Sc3InS6 (R3) was studied in MGGAC, where its direction-averaged hole mass m_h (harmonic mean) equals 0.586 m_e.

Sr2BiSbO6 (R3) was studied in PBEsol+D3(BJ) (remark: doubtful), where its direction-averaged hole mass m_h (harmonic mean) equals 3.016 m_e.

palmierite-type Ba3P2O8 was studied in DFT-r2SCAN (remark: doubtful: two programs disagree under PBEsol), where its direction-averaged hole mass m_h (harmonic mean) equals 2.122 m_e.

Within DFT-r2SCAN, InAl2AsP2 (P3m1) is found to have a direction-averaged hole mass m_h (harmonic mean) of 0.287 m_e.

ordered In0.5Ga0.5Cl3 (C2) was studied in r2SCAN+D3(BJ), where its direction-averaged hole mass m_h (harmonic mean) equals 2.092 m_e, its G_VRH equals 10.90 GPa, its Hill Young's modulus E_H equals 27.63 GPa and its polycrystalline Poisson's ratio ν (Hill average) equals 0.267.

Within optB88-vdW, AgCd2AlSe4 (I-42m) (remark: doubtful) is found to have a direction-averaged hole mass m_h (harmonic mean) of 0.303 m_e.

Within GLLB-SC, ordered Sc0.5Al0.5N (R3m) (external pressure of 8 GPa) (remark: doubtful) is found to have a direction-averaged hole mass m_h (harmonic mean) of 1.940 m_e.

Within DFT-r2SCAN, ordered Ba0.5Sr0.5SeO4 (P-3m1) (remark: doubtful) is found to have a direction-averaged hole mass m_h (harmonic mean) of 3.070 m_e.

BeZnSi2As4 (C2) was studied in DFT-PBEsol, where its direction-averaged hole mass m_h (harmonic mean) equals 0.211 m_e and its energy relative to the ordered I-4 structure equals 0.283 meV/atom.

Within mBEEF, Ac2NSeI (C2/m) is found to have a direction-averaged hole mass m_h (harmonic mean) of 1.778 m_e.

Within DFT-PBEsol, CuGeF6 (P-1) (remark: doubtful) is found to have a direction-averaged hole mass m_h (harmonic mean) of 7.546 m_e.

Within rVV10, C40H24S2 (P-1) (external pressure of 3 GPa) is found to have a direction-averaged hole mass m_h (harmonic mean) of 0.560 m_e.